DFT results

Compound & Symmetry & System & Method & Result \\
\hline
tetragonal PdMo & P4/nmm, tetragonal & ISPIN = 1 & DFT (r2SCAN) & formation energy -0.02 eV per atom \\
Sr2Zn4Ga3Si & P-4m2 & - & DFT (r2SCAN) & mean Bader charge (Sr) 1.36 e; mean Bader charge (Zn) -0.22 e; mean Bader charge (Ga) -0.43 e; mean Bader charge (Si) -0.57 e \\
tetragonal SnZnCuAgTe$_4$ & I$\bar{4}$, tetragonal & - & MACE-MPA-0 (machine-learned potential) & lowest optical phonon at the zone centre (negative if imaginary) 39.09 cm⁻¹ \\
tetragonal InAu$_3$Zr$_4$ & P4/mmm, tetragonal & - & DFT (r2SCAN) & mean Bader charge (Zr) 1.32 e; mean Bader charge (Au) -1.54 e; mean Bader charge (In) -0.64 e \\